Computed values

cubic Fr2NaHoCl6 (Fm-3m)
functional: DFT-HSE06
remark: 4f levels left out
calculated least direct gap: 6.68 eV
calculated band gap with spin-orbit coupling: 6.59 eV
calculated least direct gap with spin-orbit coupling: 6.59 eV